DFT results

According to GGA-PBEsol, trigonal BaCdO₂ (space group No. 152) has a unit cell volume of 230.0 Å³ and a number of atoms in the cell of 12.

According to r2SCAN+rVV10, Mg2LaNbO6 (space group I4/m) has a volume of the conventional unit cell of 275.3 Å³, a number of atoms in the cell of 20 and a volume per atom of 13.76 Å³.

According to r2SCAN meta-GGA, orthorhombic HfZrCuAuSn₄ (space group No. 25) has a cell volume V of 165.1 Å³ and a number of atoms in the cell of 8.

At the PET-OMat-S (machine-learned potential) level, trigonal Ta₂Nb₂CN₃ (space group No. 156) shows a unit-cell volume of 87.51 Å³ and a number of formula units Z of 1.

At the r2SCAN+rVV10 level, tetragonal IrSn₃S (space group No. 129) shows a volume of the conventional unit cell of 223.4 Å³ and a number of atoms in the cell of 10.

According to r2SCAN meta-GGA, tetragonal YCuZnGe₂ (space group No. 119) has a unit cell volume of 175.0 Å³ and a number of formula units Z of 2.

At the PET-OMat-S+D3(BJ) (machine-learned potential) level, triclinic LiYI₄ (space group No. 2) shows a unit-cell volume (24 atoms) of 859.3 Å³ and a volume per atom of 35.80 Å³.

According to r2SCAN meta-GGA, Sn5Si7 (space group Cm) has a cell volume (Z = 2) of 659.3 Å³.

At the r2SCAN meta-GGA level, trigonal Mg₃NiAs₂ (space group No. 164) shows a unit cell volume of 105.5 Å³, a number of formula units Z of 1 and a volume per atom of 17.58 Å³.

At the PBE+D3(BJ) level, monoclinic LuVAs₂Cl₂ (space group No. 6) shows a unit cell volume of 137.3 Å³ and a number of formula units Z of 1.

At the r2SCAN meta-GGA level, orthorhombic Nb₅Pt₃ (space group No. 65) shows a volume of the unit cell (Z = 2) of 269.0 Å³ and a volume per atom of 16.81 Å³.

According to HSEsol, Cu16TcB15S32 (space group P-4) has a cell volume V of 899.2 Å³ and a number of formula units Z of 1.

According to SevenNet-0 (machine-learned potential), tetragonal ZrTiN₂ (space group No. 123) has a volume of the unit cell of 44.40 Å³ and a number of atoms in the cell of 4.

At the HSE06 hybrid DFT level, tetragonal Ti₄Ag₃Hg (space group No. 139) shows a unit-cell volume (Z = 2) of 276.6 Å³ and a volume per atom of 17.29 Å³.

At the PET-OMAD-S (machine-learned potential) level, tetragonal ScZn₂ (space group No. 139) shows a unit cell volume (Z = 2) of 98.73 Å³.

At the r2SCAN meta-GGA level, trigonal GaAlBP₃ (space group No. 156) shows a volume of the unit cell of 105.0 Å³ and a number of formula units Z of 1.

At the r2SCAN+rVV10 level, tetragonal Pt₃PbP (space group No. 129) shows a cell volume (10 atoms) of 179.0 Å³.

According to r2SCAN meta-GGA, Sc5HfN6 (space group C2/m) has a volume of the unit cell of 274.5 Å³ and a number of atoms in the cell of 24.

At the r2SCAN meta-GGA level, NbRe3 (space group P42/mmc) shows a cell volume (8 atoms) of 124.2 Å³.

At the PET-OMAD-S (machine-learned potential) level, BaNb5O8 (space group P4/m) shows a conventional cell volume of 178.1 Å³, a number of atoms in the cell of 14 and a volume per atom of 12.72 Å³.

According to HSE06 hybrid DFT, rhombohedral In₃AlPAs₃ (space group No. 160) has a unit cell volume (hexagonal axes, 24 atoms) of 631.7 Å³ and a volume per atom of 26.32 Å³.

At the GGA-PBEsol level, tetragonal MgZnSi₂As₄ (space group No. 82) shows a conventional cell volume of 358.5 Å³ and a number of formula units Z of 2.

According to r2SCAN meta-GGA, orthorhombic Zr₃N₂ (space group No. 71) has a unit cell volume of 146.5 Å³ and a number of formula units Z of 2.

At the PET-OMat-S (machine-learned potential) level, SnNi2AuIn2 (space group Cmmm) shows a conventional cell volume (Z = 2) of 231.5 Å³.

According to r2SCAN meta-GGA, monoclinic Sr₂GeO₃ (space group No. 14) has a unit cell volume of 389.3 Å³ and a number of atoms in the cell of 24.

At the GGA-PBEsol level, rhombohedral CsNaPdH₂ (space group No. 160) shows a cell volume V (hexagonal axes) of 372.6 Å³ and a number of atoms in the cell of 15.

At the r2SCAN meta-GGA level, tetragonal Zr₃Ga₂ (space group No. 127) shows a unit cell volume (10 atoms) of 200.0 Å³ and a volume per atom of 20.00 Å³.

According to HISS, orthorhombic Ti₆Nb₂VZn₃ (space group No. 65) has a volume of the conventional unit cell of 389.3 Å³ and a number of formula units Z of 2.

At the r2SCAN meta-GGA level, triclinic Bi₂TiO₅ (space group No. 1) shows a unit cell volume of 1238 Å³, a number of atoms in the cell of 80 and a volume per atom of 15.47 Å³.

At the r2SCAN meta-GGA level, tetragonal Fe₃CoPd₂ (space group No. 123) shows a volume of the conventional unit cell of 77.96 Å³, a number of formula units Z of 1 and a volume per atom of 12.99 Å³.

At the GGA-PBEsol level, KGaSe2 (space group I-42d) shows a conventional cell volume of 455.4 Å³, a number of formula units Z of 4 and a volume per atom of 28.46 Å³.

According to GGA-PBEsol, tetragonal Ni₃Pd₄Zn (space group No. 123) has a unit cell volume of 103.0 Å³, a number of atoms in the cell of 8 and a volume per atom of 12.88 Å³.